formula; theory; remark; result
bilayer MgAl2S4; r²SCAN+rVV10; this method failed a lab check: work of separation; work of separation 0.240 J/m²
Pt (100)/Mn3Ga (001); r²SCAN+rVV10; -; "work of separation 6.25 J/m²; shortest distance across 2.66 Å; contact potential 1.59 eV"
Fm-3m TiN(100) on I4/mcm Co2B(110); r²SCAN+rVV10; -; "work of separation 2.96 J/m²; shortest distance across 1.95 Å; contact potential -2.01 eV"
ZrAl3 (001)/Cr2AlC (0001); r²SCAN+rVV10; -; "work of separation 4.47 J/m²; shortest distance across 2.46 Å; contact potential -0.50 eV"